monoclinic TiBa₂OF₆ (Cc, no. 9) by PBE → unit cell volume (Z = 4) 640.0 Å³
hexagonal VNb₃Se₆ (P6₃22, no. 182) by r2SCAN → unit-cell volume 406.4 Å³, number of atoms in the cell 20
rock-salt hafnium mononitride (Fm-3m, no. 225) by MS2 → volume of the conventional unit cell (Z = 4) 91.72 Å³, volume per atom 11.46 Å³
fluorite-type platinum dialuminide by LDA → unit cell volume (Z = 4) 201.8 Å³